Computed values

Calculations on monoclinic Ba2V4Te3O18 (#15) with r2SCAN yield an E_coh of 5.24 eV atom⁻¹.
Calculations on orthorhombic EuGa2Se4 (#70) with r2SCAN+rVV10 yield an E_coh of 3.96 eV atom⁻¹.